DFT results

Calculations on orthorhombic CuZr₄C₂ (#63) with r2SCAN yield a distance to the convex hull of 36 meV atom⁻¹, a cohesive energy per atom of 6.63 eV atom⁻¹, a D(E_F) of 0.59 per eV per atom, a γ_band of 9.73 mJ/(mol K²) and a crystal density of 6.67 g/cm^3.
With r2SCAN, we obtain for orthorhombic PtRh₂Ti₃ (#65) a distance to the convex hull of 28 meV atom⁻¹, a cohesive energy per atom of 5.95 eV atom⁻¹, a D(E_F) of 0.86 per eV per atom, a γ_band of 12.18 mJ/(mol K²), a crystal density of 10.07 g/cm^3 and a heat of formation with spin-orbit effects included of -0.848 eV atom⁻¹.
With r2SCAN, we obtain for orthorhombic Pd₄FeNb (#65) a distance to the convex hull of 68 meV atom⁻¹, a cohesive energy per atom of 4.85 eV atom⁻¹, a D(E_F) of 0.60 per eV per atom, a γ_band of 8.46 mJ/(mol K²) and a crystal density of 10.67 g/cm^3.
With r2SCAN, we obtain for Y12Cu6In (Im-3) a distance to the convex hull of 0.0 meV atom⁻¹, a cohesive energy per atom of 4.20 eV atom⁻¹, a D(E_F) of 0.43 per eV per atom, a γ_band of 19.2 mJ/(mol K²) and a crystal density of 5.37 g/cm^3.
With r2SCAN+rVV10, we obtain for monoclinic Au₂Ba₃As₄ (#12) a distance to the convex hull of 47 meV atom⁻¹, a cohesive energy per atom of 3.95 eV atom⁻¹, a D(E_F) of 0.09 per eV per atom, a γ_band of 1.89 mJ/(mol K²), a crystal density of 7.35 g/cm^3 and a heat of formation with spin-orbit effects included of -1.007 eV atom⁻¹.
With r2SCAN, we obtain for trigonal GaAu₃Mg₂ (#164) a distance to the convex hull of 47 meV atom⁻¹, a cohesive energy per atom of 3.20 eV atom⁻¹, a D(E_F) of 0.25 per eV per atom, a γ_band of 3.60 mJ/(mol K²), a crystal density of 11.43 g/cm^3 and a heat of formation with spin-orbit effects included of -0.452 eV atom⁻¹.
With r2SCAN, we obtain for tetragonal Pt₇ZnGe₂Bi₂ (#139) a distance to the convex hull of 89 meV atom⁻¹, a cohesive energy per atom of 4.79 eV atom⁻¹, a D(E_F) of 0.49 per eV per atom, a γ_band of 13.8 mJ/(mol K²), a crystal density of 14.16 g/cm^3 and a heat of formation with spin-orbit effects included of -0.272 eV atom⁻¹.
Calculations on HfTiP (P-62m) with r2SCAN yield a distance to the convex hull of 35 meV atom⁻¹, a cohesive energy per atom of 5.99 eV atom⁻¹, a D(E_F) of 0.71 per eV per atom, a γ_band of 5.04 mJ/(mol K²), a crystal density of 8.91 g/cm^3 and a heat of formation with spin-orbit effects included of -1.178 eV atom⁻¹.
Calculations on monoclinic MnHf₂ (#12) with r2SCAN yield a distance to the convex hull of 86 meV atom⁻¹, a cohesive energy per atom of 5.33 eV atom⁻¹, a D(E_F) of 0.72 per eV per atom, a γ_band of 5.07 mJ/(mol K²), a crystal density of 11.54 g/cm^3 and a heat of formation with spin-orbit effects included of -0.015 eV atom⁻¹.
With r2SCAN, we obtain for orthorhombic Sc₂YS₄ (#63) a distance to the convex hull of 19 meV atom⁻¹, a cohesive energy per atom of 5.70 eV atom⁻¹, a D(E_F) of 0.41 per eV per atom, a γ_band of 6.72 mJ/(mol K²) and a crystal density of 3.59 g/cm^3.
Calculations on rhombohedral Ga₄CuIr₂Sr (#166) with r2SCAN yield a distance to the convex hull of 103 meV atom⁻¹, a cohesive energy per atom of 4.34 eV atom⁻¹, a D(E_F) of 0.50 per eV per atom, a γ_band of 9.52 mJ/(mol K²), a crystal density of 9.42 g/cm^3 and a heat of formation with spin-orbit effects included of -0.421 eV atom⁻¹.
With r2SCAN, we obtain for orthorhombic Ru₃FeTi₄ (#47) a distance to the convex hull of 11 meV atom⁻¹, a cohesive energy per atom of 5.96 eV atom⁻¹, a D(E_F) of 0.25 per eV per atom, a γ_band of 4.72 mJ/(mol K²) and a crystal density of 8.11 g/cm^3.